Simulation summary

compound & symmetry & system & method & remark & result \\
\hline
tetragonal V5Mo4Rh & P4/mmm & - & r2SCAN meta-GGA & metallic, and in good metals electrons carry most of the heat & ratio of bulk to shear moduli (K/G) 3.28; longitudinal sound velocity 6.22 km/s; transverse wave speed cT 2.90 km/s; average elastic wave velocity vm 3.26 km/s; Debye temp. 401 K; κL,min 1.1 W m-1 K-1 \\
monoclinic SrGa2O4 & P2_1/c & La on the Sr site (La_Sr), 4e site at (0.2, 0.15, 0.2), most favorable growth conditions for the defect & r2SCAN with HSE06 band edges & - & energy of defect formation with the Fermi level at the gap centre -0.90 eV \\